Simulation summary

Boltzmann equation in r²SCAN+U run on ZnNi(BO3)2 (R-3), temperature: 300 finished: κl,avg at T = 300 K from r²SCAN+U = 14.4 W/(m·K), lowest directional κL at 300 K (r2SCAN+U, phonon BTE) = 10.64 W/(m·K), ratio of κph along the most conductive direction to that along the least conductive (300 K, Boltzmann equation, r²SCAN+U) = 1.53, average phonon linewidth-to-frequency ratio at 300 K from the Boltzmann transport equation with r2SCAN+U = 0.97 %, wave-like tunneling fraction of the lattice thermal conductivity at 300 K from the Boltzmann transport equation with r2SCAN+U = 2.01 %